* HfSnSSe$_{3}$, neutral missing Se atom (VSe) (site 3 of 3) in a sheet, 24 atoms/cell: HSE06 (remark: doubtful) ionization energy 6.22 eV
* cubic Ca$_{3}$AsN(210) surface, top layer half a plane of CaAs, then Ca$_{2}$N, from the bulk band edges: r²SCAN surface ionization energy 2.81 eV
* PbAl$_{2}$O$_{4}$(100) surface (#40), top layer AlO, then O, from the bulk band edges: r²SCAN surface ionization energy 7.22 eV
* C20H26CoF8N4O10 (P-1), (110) surface, ending in H (out of C2OH) over C (out of C2OH), 2 H (out of FH2), HN (out of H2N), CH (out of COH), C, OH (out of OFH), CN, half a plane of H and CF, from the bulk band edges: HSE06 surface ionization energy 5.49 eV